RbGaS2 [C2/c, no. 15] by r2SCAN+rVV10 => occupied S 3p band centre relative to the VBM -1.60 eV
Cs3Gd2Br9 [R-3c] by r2SCAN+rVV10 => occupied Br 4p band centre relative to the VBM -1.14 eV
Ba3GaSe4Cl [Pnma, no. 62] by r2SCAN+rVV10 => occupied Se 4p band centre relative to the VBM -1.37 eV, Cl 3p orbital occupancy per atom 5.8, occupied Cl 3p band centre relative to the VBM -3.12 eV
Na3CuSnSe4 [P21/c, no. 14] by r2SCAN+rVV10 => occupied Se 4p band centre relative to the VBM -2.57 eV